Computed values

Crystal  Symmetry  Functional  Result
Hg9Se  P-1, no. 2  r²SCAN+rVV10  volume of the conventional unit cell (20 atoms) 506.2 Å³
LiCuIn2Se2S2  C2, no. 5  HSE06  volume of the conventional unit cell (Z = 2) 379.4 Å³; volume per atom 23.71 Å³
CsRbS  P63/mmc  r²SCAN  volume of the conventional unit cell 214.4 Å³; number of atoms in the cell 6
Cs2PdTe2  Pbam, no. 55  r²SCAN+D3(BJ)  volume of the conventional unit cell (Z = 2) 374.4 Å³
CsI  Fm-3m  PBEsol  volume of the conventional unit cell 447.1 Å³; number of formula units Z 4
K5V4Mo7O31  Amm2  r²SCAN  volume of the conventional unit cell (Z = 2) 1139 Å³
WTiC2  P-6m2, no. 187  r²SCAN  volume of the conventional unit cell (Z = 1) 47.65 Å³; volume per atom 11.91 Å³
Co6PdPtNi  Cm, no. 8  PBEsol  volume of the conventional unit cell 206.7 Å³; number of atoms in the cell 18
Ni6ZnSn  Fm-3m, no. 225  r²SCAN  volume of the conventional unit cell (Z = 4) 379.5 Å³; volume per atom 11.86 Å³
1T-niobium disulfide  -  r²SCAN+rVV10  volume of the conventional unit cell 58.35 Å³; number of formula units Z 1
BaZn7Pd8F48  R-3  r²SCAN0  volume of the conventional unit cell (hexagonal axes, 192 atoms) 2400 Å³; volume per atom 12.50 Å³
Ta2Au2C  R-3m, no. 166  vdW-DF-cx  volume of the conventional unit cell (hexagonal axes, 15 atoms) 228.9 Å³; volume per atom 15.26 Å³
LiSr2AsO  P4/mmm, no. 123  PBEsol  volume of the conventional unit cell (Z = 1) 103.5 Å³
AlB2 (aluminum diboride)  P6/mmm, no. 191  HSE06  volume of the conventional unit cell (Z = 1) 25.33 Å³
Sc12C5S7  C2/m, no. 12  r²SCAN  volume of the conventional unit cell 750.7 Å³; number of atoms in the cell 48; volume per atom 15.64 Å³
KCuS  Cmcm, no. 63  HSE06  volume of the conventional unit cell 263.9 Å³; number of atoms in the cell 12; volume per atom 22.00 Å³
YSc2N3  P-3m1, no. 164  PBE  volume of the conventional unit cell 75.50 Å³; number of formula units Z 1
SrRh2Si9  C2/c, no. 15  r²SCAN  volume of the conventional unit cell 821.3 Å³; number of atoms in the cell 48
Y3Cu2PdIn3  P-62m, no. 189  TM  volume of the conventional unit cell 187.4 Å³; number of formula units Z 1
La2Ga2Ge  Cmcm, no. 63  r²SCAN  volume of the conventional unit cell 500.8 Å³; number of formula units Z 4
NaLiZnGa2Te5  P212121, no. 19  r²SCAN+rVV10  volume of the conventional unit cell (40 atoms) 1141 Å³
Sc3Hf2Sb3  P63/mcm  r²SCAN  volume of the conventional unit cell (Z = 2) 358.7 Å³
TmNi2B2C (thulium nickel borocarbide)  I4/mmm, no. 139  r²SCAN  volume of the conventional unit cell 125.9 Å³; number of atoms in the cell 12
Eu2NiIn8  P4/mmm, no. 123  PBE+U  volume of the conventional unit cell (11 atoms) 277.5 Å³; volume per atom 25.23 Å³
BaSrTa2N2Se4  I4mm, no. 107  SevenNet-0 (machine-learned potential)  volume of the conventional unit cell 469.7 Å³; number of atoms in the cell 20
PbFCl-type bismuth oxybromide  -  r²SCAN  volume of the conventional unit cell 131.6 Å³; number of formula units Z 2
CMo2  P-3m1  PBEsol  volume of the conventional unit cell (3 atoms) 36.77 Å³
TaVN2  P3m1, no. 156  PBEsol  volume of the conventional unit cell (Z = 1) 46.42 Å³
La2AlGaO6  R-3, no. 148  vdW-DF3-opt2  volume of the conventional unit cell (hexagonal axes) 342.9 Å³; number of formula units Z 3
MgGa2O4 (magnesium gallate)  P21/c, no. 14  r²SCAN  volume of the conventional unit cell 700.0 Å³; number of atoms in the cell 56; volume per atom 12.50 Å³
SrGd2Se4  Fd-3m, no. 227  r²SCAN  volume of the conventional unit cell 1849 Å³; number of formula units Z 8
HgSnSeTe  P4/mmm  PBEsol  volume of the conventional unit cell 106.7 Å³; number of atoms in the cell 4